DFT results

Crystal & Symmetry & Theory & Unit cell volume (40 atoms) [Å³] \\
\hline
ZnMgGe$_{2}$O$_{6}$ & C2/c, monoclinic & PBEsol & 442.4 \\